DFT results

Y₆Zn₅Ge [Cmmm] / r²SCAN / intraband plasma frequency: 2.66 eV / vF,rms: 2.71 ×10⁵ m/s / interconnect figure of merit ρλ: 21.3 ×10⁻¹⁶ Ω m² / lowest Drude plasma frequency: 2.21 eV / Drude plasma energy (maximum over directions): 2.87 eV / best-axis ρλ: 18.3 ×10⁻¹⁶ Ω m²
Np₂OF₈ [Immm] / r2SCAN+rVV10 shifted to the HSE06 gap / E_onset (direct absorption, α = 1/μm): 3.83 eV / calculated onset–gap separation (E_onset − E_gap): 0.26 eV / E_onset (direct absorption, α = 10/μm): 4.25 eV / direct optical absorption coefficient α at λ = 589 nm: 0.00 per μm / photovoltaic efficiency limit of a 0.5 μm film from direct optical transitions: 0.3 %
lanarkite (Pb₂O(SO₄)) / r²SCAN / Pb-projected mean phonon frequency: 80 cm-1 / S-projected mean phonon frequency: 656 cm-1 / O-projected mean phonon frequency: 443 cm-1
Ba₆Au₂NS [P2₁/c] / r2SCAN+rVV10 / calculated bandgap: 0.00 eV
TlBa₂SbO₆ [Fm-3m] / r²SCAN / calculated bandgap: 0.21 eV
Ge₀.₂₉Se₀.₄₆S₀.₂₅ glass / r2SCAN+rVV10 (remark: a learned potential made the glass; this method failed its lab check; its conductivities tend to be low) / thermal conductivity (Allen-Feldman, 300 K): 0.144 W/(m K) / thermal diffusivity κ/(ρc) at 300 K: 0.114 mm²/s
PdSeO₃ [P2₁/m] / r2SCAN with spin–orbit coupling (remark: The undoped crystal's own electrons and holes change the coefficient by 10 μV/K or more up to 10¹⁸ per cm³ at 900 K, and the second set's often at heavier doping and lower temperature too. Those values hang on the gap, and on giving electrons and holes the same relaxation time. r2SCAN usually makes a gap too narrow. HSE06 gives these bands a gap of 2.80 eV) / Seebeck coefficient at zero doping and T = 900 K: 22 μV/K
BaSrPdAg [F-43m] / PET-OMAD-S (machine-learned potential) / V/N: 28.0 Å³ per atom